DFT results

compound	symmetry	theory	mean separation ⟨d⟩ between sulfur and its 2 closest neighbors [angstrom]	mean separation ⟨d⟩ between tellurium and its 2 closest neighbors [angstrom]
SnGeTe2S2	C2	GGA-PBEsol	2.350	2.665